Simulation summary

With revTPSS, we obtain for tetragonal Co<sub>2</sub>ZrSi<sub>2</sub> (#139) a modulus of elasticity in shear of 126 GPa and a tensile modulus of 315 GPa. Calculations on orthorhombic PtPdLa<sub>2</sub>Si<sub>4</sub> (#38) with DFT (r2SCAN) yield a modulus of elasticity in shear of 60.2 GPa, a tensile modulus of 154 GPa, a ν of 0.28, a mass per unit volume of 7.29 g/cc, a bulk modulus of elasticity of 117 GPa and a universal anisotropy index (5G_V/G<sub>R</sub> + K<sub>V</sub>/K<sub>R</sub> − 6) of 0.12. Calculations on rhombohedral AlGaZn<sub>2</sub> (#166) with r2SCAN+rVV10 yield a modulus of elasticity in shear of 22 GPa and a tensile modulus of 61 GPa. Calculations on orthorhombic AlZnPSe (#25) with DFT (r2SCAN) yield a modulus of elasticity in shear of 39 GPa and a tensile modulus of 100 GPa. Calculations on SrNbO3 (Cmcm) with DFT (r2SCAN) yield a modulus of elasticity in shear of 80.7 GPa, a tensile modulus of 208 GPa, a ν of 0.29, a mass per unit volume of 5.58 g/cc, a bulk modulus of elasticity of 163 GPa and a universal anisotropy index (5G_V/G<sub>R</sub> + K<sub>V</sub>/K<sub>R</sub> − 6) of 0.90. Calculations on orthorhombic MnZrSi<sub>2</sub> (#55) with DFT (r2SCAN) yield a modulus of elasticity in shear of 107 GPa, a tensile modulus of 255 GPa, a ν of 0.19, a mass per unit volume of 5.65 g/cc, a bulk modulus of elasticity of 135 GPa and a universal anisotropy index (5G_V/G<sub>R</sub> + K<sub>V</sub>/K<sub>R</sub> − 6) of 0.06. With DFT (r2SCAN), we obtain for orthorhombic MoPrN<sub>2</sub> (#62) a modulus of elasticity in shear of 102 GPa and a tensile modulus of 248 GPa. With DFT (r2SCAN), we obtain for monoclinic potassium lanthanum tetraphosphate (KLaP<sub>4</sub>O<sub>12</sub>) (#4) a modulus of elasticity in shear of 32.1 GPa, a tensile modulus of 77.3 GPa, a ν of 0.21, a mass per unit volume of 3.22 g/cc, a bulk modulus of elasticity of 42.8 GPa and a universal anisotropy index (5G_V/G<sub>R</sub> + K<sub>V</sub>/K<sub>R</sub> − 6) of 0.42. With DFT (r2SCAN), we obtain for YNiRuSi2 (I-4m2) a modulus of elasticity in shear of 93.2 GPa, a tensile modulus of 233 GPa, a ν of 0.25, a mass per unit volume of 6.50 g/cc, a bulk modulus of elasticity of 156 GPa and a universal anisotropy index (5G_V/G<sub>R</sub> + K<sub>V</sub>/K<sub>R</sub> − 6) of 0.25. Calculations on cubic Au<sub>4</sub>SrSb (#216) with DFT (r2SCAN) yield a modulus of elasticity in shear of 20.0 GPa, a tensile modulus of 56.0 GPa, a ν of 0.40, a mass per unit volume of 12.7 g/cc, a bulk modulus of elasticity of 95.2 GPa and a universal anisotropy index (5G_V/G<sub>R</sub> + K<sub>V</sub>/K<sub>R</sub> − 6) of 0.01. With DFT (r2SCAN), we obtain for orthorhombic Al<sub>3</sub>Fe<sub>2</sub>Mn (#47) a modulus of elasticity in shear of 73 GPa. Calculations on trigonal Ru<sub>2</sub>CoSr<sub>3</sub>O<sub>9</sub> (#164) with r2SCAN+U yield a modulus of elasticity in shear of 79.6 GPa, a tensile modulus of 205 GPa, a ν of 0.29, a mass per unit volume of 6.06 g/cc, a bulk modulus of elasticity of 160 GPa and a universal anisotropy index (5G_V/G<sub>R</sub> + K<sub>V</sub>/K<sub>R</sub> − 6) of 0.01. Calculations on tetragonal RhFeTi<sub>4</sub> (#123) with DFT (r2SCAN) yield a modulus of elasticity in shear of 76.3 GPa, a tensile modulus of 191 GPa, a ν of 0.25, a mass per unit volume of 6.60 g/cc and a bulk modulus of elasticity of 129 GPa. With DFT (r2SCAN), we obtain for tetragonal yttrium oxytelluride (Y<sub>2</sub>O<sub>2</sub>Te) (#139) a modulus of elasticity in shear of 42.5 GPa, a tensile modulus of 109 GPa, a ν of 0.29, a mass per unit volume of 5.84 g/cc, a bulk modulus of elasticity of 84.3 GPa and a universal anisotropy index (5G_V/G<sub>R</sub> + K<sub>V</sub>/K<sub>R</sub> − 6) of 1.8. Calculations on hexagonal MoLaGe<sub>3</sub> (#194) with DFT (r2SCAN) yield a modulus of elasticity in shear of 75.6 GPa, a tensile modulus of 186 GPa, a ν of 0.23, a mass per unit volume of 7.57 g/cc, a bulk modulus of elasticity of 116 GPa and a universal anisotropy index (5G_V/G<sub>R</sub> + K<sub>V</sub>/K<sub>R</sub> − 6) of 0.02. With r2SCAN+rVV10, we obtain for orthorhombic silver indium diselenide a modulus of elasticity in shear of 12.4 GPa, a tensile modulus of 34.5 GPa, a ν of 0.39, a mass per unit volume of 5.72 g/cc, a bulk modulus of elasticity of 52.9 GPa and a universal anisotropy index (5G_V/G<sub>R</sub> + K<sub>V</sub>/K<sub>R</sub> − 6) of 0.29. Experiment gives AgInSe2 (chalcopyrite, I-42d) a density of 5.82 g/cm³ (298 K) and a bulk modulus of 42 GPa. With r2SCAN+U, we obtain for cubic V<sub>2</sub>Dy<sub>2</sub>O<sub>7</sub> (#227) a modulus of elasticity in shear of 99.7 GPa, a tensile modulus of 259 GPa, a ν of 0.30, a mass per unit volume of 7.17 g/cc, a bulk modulus of elasticity of 216 GPa and a universal anisotropy index (5G_V/G<sub>R</sub> + K<sub>V</sub>/K<sub>R</sub> − 6) of 0.10. With DFT (r2SCAN), we obtain for tetragonal AlIn<sub>3</sub>Ba (#107) a modulus of elasticity in shear of 24.7 GPa, a tensile modulus of 62.3 GPa, a ν of 0.26, a mass per unit volume of 5.96 g/cc, a bulk modulus of elasticity of 43.9 GPa and a universal anisotropy index (5G_V/G<sub>R</sub> + K<sub>V</sub>/K<sub>R</sub> − 6) of 0.23. Calculations on SrAl2O4 (P21/c) with DFT (r2SCAN) yield a modulus of elasticity in shear of 47 GPa and a tensile modulus of 121 GPa. With DFT (r2SCAN), we obtain for orthorhombic CuNi<sub>5</sub>Fe<sub>6</sub> (#65) a modulus of elasticity in shear of 81.8 GPa, a tensile modulus of 215 GPa, a ν of 0.31, a mass per unit volume of 8.50 g/cc, a bulk modulus of elasticity of 190 GPa and a universal anisotropy index (5G_V/G<sub>R</sub> + K<sub>V</sub>/K<sub>R</sub> − 6) of 2.0. With DFT (r2SCAN), we obtain for monoclinic Cu<sub>2</sub>AsO<sub>4</sub>Cl (#11) a modulus of elasticity in shear of 30.6 GPa, a tensile modulus of 80.2 GPa, a ν of 0.31, a mass per unit volume of 4.46 g/cc, a bulk modulus of elasticity of 62.6 GPa and a universal anisotropy index (5G_V/G<sub>R</sub> + K<sub>V</sub>/K<sub>R</sub> − 6) of 1.7.